At the r²SCAN level, Hf4ZrN4 in I4/m shows a reflectivity at 450 nm of 55 %, a reflectivity at 550 nm of 63 %, a reflectivity at 633 nm of 63 % and a reflectivity at 650 nm of 62 %.
At the r²SCAN level, Cu13Ge3MoS16 in P-43n shows a reflectivity at 450 nm of 25 %, a reflectivity at 550 nm of 35 %, a reflectivity at 633 nm of 33 % and a reflectivity at 650 nm of 33 %.
At the r²SCAN level, AgZn6Ga5 in Pmmm shows a reflectivity at 450 nm of 78 %, a reflectivity at 550 nm of 78 %, a reflectivity at 633 nm of 78 % and a reflectivity at 650 nm of 78 %.
At the r²SCAN level, Fe3Si in I4/mmm shows a reflectivity at 450 nm of 55 %, a reflectivity at 550 nm of 64 %, a reflectivity at 633 nm of 66 % and a reflectivity at 650 nm of 66 %.
According to r²SCAN, Mg2Ge in Pnma has a reflectivity at 450 nm of 62 %, a reflectivity at 550 nm of 57 %, a reflectivity at 633 nm of 56 % and a reflectivity at 650 nm of 55 %.
According to r²SCAN, Hf4CN3 in R-3m has a reflectivity at 450 nm of 31 %, a reflectivity at 550 nm of 83 %, a reflectivity at 633 nm of 92 % and a reflectivity at 650 nm of 92 %.
According to r2SCAN+rVV10, BaPdBiSb in Cmcm has a reflectivity at 450 nm of 39 %, a reflectivity at 550 nm of 42 %, a reflectivity at 633 nm of 52 % and a reflectivity at 650 nm of 54 %.
According to r²SCAN, Zr2ZnN in R-3m has a reflectivity at 450 nm of 47 %, a reflectivity at 550 nm of 58 %, a reflectivity at 633 nm of 57 % and a reflectivity at 650 nm of 56 %.